Simulation summary

α-nickel(II) molybdate / r2SCAN+U / C11: 200 GPa / C12: 104 GPa / C13: 108 GPa / C22: 186 GPa / C23: 102 GPa / C33: 247 GPa
tetragonal TlBi2O4Cl (P4/mmm, no. 123) / r²SCAN / E_above_hull: 0.0 meV per atom / cohesive energy: 3.61 eV atom⁻¹ / crystal density: 8.91 g/cm^3 / E_form (SOC): -1.075 eV atom⁻¹